DFT results

Task: estimate the r2SCAN meta-GGA result for hafnium titanium nitride (HfTi4N6) (space group Cmcm, no. 63).
Answer: ε_2 at 3 eV excluding the intraband (Drude) term 8.1 and ε_2 at 5 eV excluding the intraband (Drude) term 9.3

Task: estimate the r2SCAN+rVV10 with HSE06 band edges result for a Sb self-interstitial in gallium aluminum antimonide (GaAl4Sb5) (space group Imm2, no. 44) (in the growth limit that most favours this defect).
Answer: defect formation energy E^f for a mid-gap Fermi level 3.28 eV